First-principles data

Crystal	Space group	Theory	Result
IrSiTh	#187	r2SCAN meta-GGA	volume of the conventional unit cell 125.2 Å³; number of formula units Z 2
AsRbSr	#129	WC	cell volume (Z = 2) 232.1 Å³
AlFe12Ir2Sn	#10	MACE-MPA-0 (machine-learned potential)	cell volume V 206.5 Å³; number of atoms in the cell 16
ferroelectric lithium tantalate	#161	DFT (PBEsol)	volume of the conventional unit cell (hexagonal axes) 315.8 Å³; number of atoms in the cell 30
C3TiW2	#8	r2SCAN meta-GGA	volume of the conventional unit cell 125.9 Å³; number of formula units Z 2
Ba2CdO6Te	#148	DFT (PBEsol)	cell volume (hexagonal axes) 435.2 Å³; number of formula units Z 3; volume per atom 14.51 Å³
zabuyelite (lithium carbonate)	-	DFT (PBE)	cell volume (Z = 4) 242.3 Å³; volume per atom 10.10 Å³
BaHg2KPb2	#187	DFT (PBE)	volume of the conventional unit cell 202.4 Å³; number of atoms in the cell 6
Rb4Te3Se	Pm	r2SCAN meta-GGA	conventional cell volume 310.9 Å³; number of atoms in the cell 8; volume per atom 38.86 Å³
Cu2Mg2Rh	#166	r2SCAN meta-GGA	unit cell volume (hexagonal axes, Z = 3) 213.9 Å³
HgAl4Sb4Te	Cm	N12	unit-cell volume 595.5 Å³; number of atoms in the cell 20; volume per atom 29.77 Å³
orthorhombic silicon disulfide	#72	SevenNet-0+D3(BJ) (machine-learned potential)	unit cell volume (Z = 4) 284.2 Å³; volume per atom 23.69 Å³